First-principles data

orthorhombic ordered AlP0.25As0.75 in Pmm2, No. 25, -3% uniaxial strain along [001] by SOGGA11-X → calculated band gap 3.61 eV
monoclinic C8H14O6 in P21, No. 4 by HSE06 hybrid DFT → calculated band gap 5.83 eV
rhombohedral RbEuCl3 in R3c, No. 161 by r²SCAN+rVV10 → calculated band gap 1.01 eV
orthorhombic Sb2S5 in Fdd2, No. 43 by HSE06 hybrid DFT → calculated band gap 2.80 eV
Pb2SiTeSe3 in P21/m by HSE06 hybrid DFT → calculated band gap 1.56 eV
trigonal PdPt6Au2In3 in P3m1, No. 156 by TASK → calculated band gap 0.00 eV
monoclinic ordered GeSiI0.5Br0.5 in P2/m, No. 10 by HSE06 hybrid DFT → calculated band gap 1.37 eV
CsNpSeF2 in Cmcm by HSE06 hybrid DFT → calculated band gap 0.00 eV
triclinic MgTaO3 in P-1, No. 2, no spin by r2SCAN meta-GGA → calculated band gap 0.77 eV
monoclinic Nd(IO3)3 in P21/c, No. 14 by HSE06 hybrid DFT (remark: 4f levels left out) → calculated band gap 4.91 eV
orthorhombic YWN3 in Ama2, No. 40, (100) slab, 3.7 Å film by r2SCAN meta-GGA → calculated band gap 1.63 eV
MgO by HSE06 hybrid DFT → calculated band gap 6.56 eV; vs experiment: band gap = 7.7 eV (rock salt)
triclinic TlCu2RuCl8 in P-1, No. 2 by HSE06 hybrid DFT → calculated band gap 0.72 eV
trigonal ZrTiVN3 in P3m1, No. 156, -3% biaxial strain in the (11-20) plane by PBEsol+DMFT → calculated band gap 0.00 eV
cubic CrAl in Fd-3m, No. 227, +3% biaxial strain in the (110) plane, other dimensions held by HSE06 hybrid DFT → calculated band gap 0.39 eV
V2SnSb in Pmma, 2 + 2 superlattice by DFT (PBEsol) → calculated band gap 0.00 eV